| formula | space group | functional | bulk modulus B [GPa] |
|---|---|---|---|
| Ba1 Cd1 F1 P1 | P4/nmm, tetragonal | r2SCAN | 53 |
| Al1 O3 Si1 | P-31m, trigonal | r2SCAN | 167 |